Computed values

[DFT (r2SCAN)] Ga2ZrGe (I4/mmm, No. 139): unit-cell volume (8 atoms) = 138.7 Å³
[DFT (PBEsol)] L12 PdNi3 (Pm-3m, No. 221): unit cell volume = 46.10 Å³, number of formula units Z = 1
[DFT (LDA)] Sn3Zn2O8 (C2/m, No. 12): conventional cell volume = 311.3 Å³, number of atoms in the cell = 26
[DFT (PBEsol)] NiCoZrHf (Amm2, No. 38): conventional cell volume = 125.5 Å³, number of formula units Z = 2